Computed values

| crystal | space group | system | theory | site-averaged isomer shift δ_IS (rel. to InSb) [mm/s] |
|---|---|---|---|---|
| ordered ScSb0.75As0.25 | Cmmm, #65 | 121Sb Mössbauer parameters | DFT (r2SCAN) | 1.25 |
| SrPdSb2 | Cmcm, #63 | 121Sb Mössbauer parameters | r2SCAN+rVV10 | -0.55 |
| Ti4Mo2C3Sb3 | C2/c, #15 | 121Sb Mössbauer parameters | DFT (r2SCAN) | 0.29 |
| Ba2PaSb3 | C2/m, #12 | 121Sb Mössbauer parameters | r2SCAN+rVV10 | 0.79 |